{"formula": "LiRuPb2O6", "sg": "P21/c, monoclinic", "case": "chlorine on the oxygen site (Cl_O) (site 3 of 3), 1/24 substitution", "xc": "MACE-MPA-0 (machine-learned potential)", "energy of substitution [eV]": 0.65}
{"formula": "LaAuSb", "sg": "P63/mmc, hexagonal", "case": "lead on the antimony site (Pb_Sb), 1/12 substitution", "xc": "r²SCAN+rVV10", "remark": "doubtful", "energy of substitution [eV]": 1.02}
{"formula": "Cu2C3S3", "sg": "P-1, triclinic", "case": "cadmium on the copper site (Cd_Cu) (site 3 of 3), 1/8 substitution", "xc": "DFT-PBEsol", "energy of substitution [eV]": -0.22}
{"formula": "Cr23C6", "sg": "Fm-3m, cubic", "case": "tungsten on the chromium site (W_Cr) (12-fold site), 1/23 substitution", "xc": "MACE-MPA-0 (machine-learned potential)", "energy of substitution [eV]": 1.09}
{"formula": "ScTiNi", "sg": "P-62m, hexagonal", "case": "hafnium on the titanium site (Hf_Ti), 1/9 substitution", "xc": "DFT-r2SCAN", "energy of substitution [eV]": 0.09}
{"formula": "TiMoAl6", "sg": "P4/mmm", "case": "Ge substituting for Al (next to 8 Al and 4 Ti), 1 in 24", "xc": "DFT-PBEsol", "energy of substitution [eV]": -0.01}
{"formula": "TiBi4", "sg": "C2/c, monoclinic", "case": "hafnium on the titanium site (Hf_Ti), 1/6 substitution", "xc": "r²SCAN+SOC", "remark": "doubtful: it includes the strain energy of another functional's geometry", "energy of substitution [eV]": 0.11}
{"formula": "SrGa4O7", "sg": "C2/c, monoclinic", "case": "mercury on the gallium site (Hg_Ga) (site 1 of 2), 1/8 substitution", "xc": "mBEEF", "remark": "doubtful: it includes the strain energy of another functional's geometry", "energy of substitution [eV]": 6.15}
{"formula": "BaPd6Sb4", "sg": "P-6m2, hexagonal", "case": "bismuth on the antimony site (Bi_Sb) (9-fold site), 1/12 substitution", "xc": "DFT-PBEsol", "energy of substitution [eV]": 0.68}
{"formula": "Ca4BiTe2Br", "sg": "I4/mmm", "case": "Se substituting for Te, 1 in 10", "xc": "DFT-PBEsol", "energy of substitution [eV]": -0.62}
{"formula": "Hf3Zr3CN3", "sg": "Cm, monoclinic", "case": "tantalum on the hafnium site (Ta_Hf) (next to 3 N), 1/9 substitution", "xc": "r²SCAN+SOC", "remark": "doubtful: it includes the strain energy of another functional's geometry", "energy of substitution [eV]": 0.66}
{"formula": "In4Ga2PAs5", "sg": "Pmm2, orthorhombic", "case": "germanium on the arsenic site (Ge_As) (site 3 of 5), 1/10 substitution", "xc": "r²SCAN+SOC", "remark": "doubtful: it includes the strain energy of another functional's geometry", "energy of substitution [eV]": 1.37}
{"formula": "LaIrSn", "sg": "P31m", "case": "Zn substituting for Sn, 1 in 9", "xc": "r²SCAN+SOC", "remark": "doubtful: it includes the strain energy of another functional's geometry", "energy of substitution [eV]": 1.03}
{"formula": "Ca5As3", "sg": "P63/mcm, hexagonal", "case": "sodium on the calcium site (Na_Ca) (14-fold site), 1/20 substitution", "xc": "GAM", "remark": "doubtful: it includes the strain energy of another functional's geometry", "energy of substitution [eV]": 0.73}
{"formula": "Hf4AlP", "sg": "I422, tetragonal", "case": "zirconium on the hafnium site (Zr_Hf), 1/16 substitution", "xc": "r²SCAN+SOC", "remark": "doubtful: it includes the strain energy of another functional's geometry", "energy of substitution [eV]": -0.08}
{"formula": "rock-salt SnTe", "sg": "Fm-3m", "case": "Nb substituting for Sn, 1 in 16", "xc": "DFT-PBEsol", "energy of substitution [eV]": 1.63}